Computed values

1. TaIr5 (Cmmm): DFT (r2SCAN) cell volume 175.9 Å³, number of atoms in the cell 12
2. Fe3Pt2Ni3 (P4mm): rev-vdW-DF2 unit cell volume 98.80 Å³, number of atoms in the cell 8